DFT-PBEsol predicts that BaMgAgGa2 (space group F222) has a unit cell volume of 1413 Å³ and a number of formula units Z of 12.
DFT-r2SCAN predicts that Cl1 F1 Li2 (space group No. 123) has a unit cell volume (4 atoms) of 51.44 Å³ and a volume per atom of 12.86 Å³.
HISS predicts that Ge5 Si2 Sn1 (space group No. 38) has a unit cell volume of 369.8 Å³, a number of formula units Z of 2 and a volume per atom of 23.11 Å³.
HSEsol gives Al2 Mo2 Ti1 (space group No. 127) a unit cell volume (Z = 2) of 149.9 Å³ and a volume per atom of 14.99 Å³.
r2SCAN+U gives Na2Co(HPO3)2 (space group P212121) a unit cell volume of 592.8 Å³, a number of atoms in the cell of 52 and a volume per atom of 11.40 Å³.
PET-MAD-S 1.6+D3(BJ) (machine-learned potential) gives TiSn4S10 (space group C2/m) a unit cell volume of 668.7 Å³ and a number of atoms in the cell of 30.
rSCAN predicts that Cd4 Hg1 Se5 (space group No. 119) has a unit cell volume of 580.8 Å³ and a number of formula units Z of 2.
DFT-r2SCAN gives Bi1 O3 Sr1 (space group No. 146) a unit cell volume (hexagonal axes, Z = 6) of 495.6 Å³ and a volume per atom of 16.52 Å³.